monoclinic Nb4AsP3 (No. 8) by GGA-PBE → unit-cell volume 262.2 Å³, number of atoms in the cell 16
tetragonal KAuI3 (No. 139) by r2SCAN+rVV10 → unit-cell volume (Z = 4) 785.4 Å³